crystal & space group & functional & result \\
\hline
cadmium tin arsenide & Fdd2, No. 43 & MS-PBEl & cell volume V 923.7 Å³; number of atoms in the cell 32; volume per atom 28.87 Å³ \\
MoW$_2$O$_9$ & Cmmm, No. 65 & MACE-MPA-0 (machine-learned potential) & cell volume V 375.3 Å³; number of formula units Z 2 \\
GdPd & Cmcm, No. 63 & BEEF-vdW & cell volume V (8 atoms) 191.1 Å³ \\
Pt$_3$Au$_2$Cu & P-3m1, No. 164 & HSE & cell volume V (6 atoms) 92.51 Å³ \\
HfWSi4 & Cmmm & GGA-PBE & cell volume V 178.8 Å³; number of atoms in the cell 12; volume per atom 14.90 Å³ \\
C$_{18}$H$_{12}$N$_2$S$_2$ & P-1, No. 2 & BEEF-vdW & cell volume V 400.8 Å³; number of atoms in the cell 34; volume per atom 11.79 Å³ \\
diamond-cubic Ge & Fd-3m & GFN1-xTB (tight binding) & cell volume V 195.2 Å³; number of atoms in the cell 8; volume per atom 24.40 Å³ \\
SrAu2In & P63/mmc & GGA-PBEsol & cell volume V (8 atoms) 188.6 Å³ \\
HfGeN2O & Cc & r²SCAN & cell volume V (Z = 4) 340.1 Å³ \\
Co$_2$InGe$_2$ & P-3m1, No. 164 & TM & cell volume V 73.97 Å³; number of atoms in the cell 5 \\
β-titanium tribromide & - & DFT-LDA & cell volume V (Z = 2) 194.9 Å³; volume per atom 24.37 Å³ \\
KSi$_2$N$_3$ & Cmc2$_1$, No. 36 & r²SCAN & cell volume V (24 atoms) 268.6 Å³; volume per atom 11.19 Å³ \\
CsAuTeSe$_2$ & C2/c, No. 15 & GGA-PBEsol & cell volume V (Z = 4) 637.6 Å³ \\
Ga$_2$SeO$_6$ & P4$_2$/mnm, No. 136 & r²SCAN & cell volume V (Z = 2) 173.2 Å³; volume per atom 9.620 Å³ \\
V$_3$GaC$_2$ & P6$_3$/mmc, No. 194 & r²SCAN & cell volume V 129.8 Å³; number of atoms in the cell 12; volume per atom 10.82 Å³ \\
Ra3Bi4O12 & Im-3m & r²SCAN & cell volume V 641.8 Å³; number of atoms in the cell 38; volume per atom 16.89 Å³ \\